First-principles data

formula & symmetry & system & functional & result \\
\hline
U$_{3}$NbSb$_{5}$ & P6$_{3}$/mcm & - & r²SCAN+rVV10 & states at the Fermi level per eV per atom of its element (U 6d) 0.25; states at the Fermi level per eV per atom of its element (U 5f) 0.81; states at the Fermi level per eV per atom of its element (Nb 4d) 1.06; states at the Fermi level per eV per atom of its element (Sb 5s) 0.013; states at the Fermi level per eV per atom of its element (Sb 5p) 0.19 \\
Pd3AuBi6Sb2 & R-3 & Hg substituting for Au, 1 in 4 & AM05 & density of states within about 0.4 eV of the Fermi level 0.462 states/eV per atom \\
Rb$_{2}$GeSi$_{3}$O$_{9}$ & P6$_{3}$/m & electrons & r²SCAN+SOC & highest power factor over relaxation time (300 K) 2.8 ×10¹⁰ W/(m K² s); highest power factor over relaxation time (600 K) 7.5 ×10¹⁰ W/(m K² s); highest power factor over relaxation time (900 K) 14 ×10¹⁰ W/(m K² s) \\
CdAuP & P63/mmc & - & GGA-PBEsol & lowest optical phonon at the zone centre (negative if imaginary) -87.00 cm⁻¹ \\